With r2SCAN with spin–orbit coupling, we obtain for electron carriers in Ag₃HfF₇ in Cm, no. 8 a Seebeck coefficient at 600 K (doping 1e+18 per cm³) of -531 μV/K, a Seebeck coefficient at 600 K (doping 1e+19 per cm³) of -335 μV/K, a Seebeck coefficient at 600 K (doping 1e+20 per cm³) of -153 μV/K and a Seebeck coefficient at 600 K (doping 1e+21 per cm³) of -42 μV/K.